compound	symmetry	functional	remark	magnetic moment [μB/formula unit]
SnTaVS6	Cm	rev-vdW-DF2	another spin order may be lower	0.93
CaBiS₂Cl	Pnma, #62	r2SCAN+rVV10	-	0.00
LiAlW₂N₄	P3̄m1, #164	r2SCAN meta-GGA	-	0.00
LaIr3B2	P6/mmm	r2SCAN meta-GGA	-	0.00
Pb₂ZnOsO₆	I4/m, #87	HSE06 hybrid DFT	another spin order may be lower	2.00
K₅(NO₂)(OH)₄	P1, #1	HSE06+D3	-	0.00
CuFeSeS	Pna21	r2SCAN meta-GGA	-	0.00
NaLi₃(SO₄)₂	P2, #3	HSE06 hybrid DFT	-	0.00
CaV₂O₄	Fddd, #70	r2SCAN+U	-	0.00
TlMnF3	Pm-3m	r2SCANh	-	0.00
BiFeBr₄	P4/nnc, #126	r2SCAN meta-GGA	-	0.00
CsCl-type CoFe	-	GGA-PBE	-	4.54
NaLi₂Ni(CO₃)(PO₄)	P2₁, #4	r2SCAN+U	-	0.00
MgMnSe₂	P4/mmm, #123	HSE06 hybrid DFT	not the ground state	5.0
Co3MnN4	P-43m	r2SCAN meta-GGA	the magnetic order is undecided	1.81
CaMnO₂	I4₁/amd, #141	LDA (VWN)	-	0.00
Ac2AlTiO6	Cmmm	r2SCAN+U	-	0.00
FeNi₁₅Cu₄	P2₁/m, #11	r2SCAN meta-GGA	the magnetic order is undecided	13.46
HfTi₂AuN	P4/mmm, #123	r2SCAN meta-GGA	-	0.00
Na₂Tl₂SiTe₄	C2/c, #15	r2SCAN+rVV10	-	0.00
La₂TcO₄	I4/mmm, #139	r2SCAN+rVV10	-	0.00
Rb₂KO(NO₂)	I4cm, #108	r2SCAN+rVV10	-	0.00
MnCo2Pd	P4mm	GGA-PBEsol	another spin order may be lower	7.42
SrCoGaO₆	P3̄1m, #162	HSE06 hybrid DFT	doubtful; another spin order may be lower	4.00